Computed values

r2SCAN, intrinsic part, bands filled at 300 K gives ThY2 (#166) a collinear spin Hall conductivity from r2SCAN with spins parallel to the spin current of 151 ħ/e S/cm and a spin Hall conductivity σSH from the r2SCAN meta-GGA of 239 ħ/e S/cm.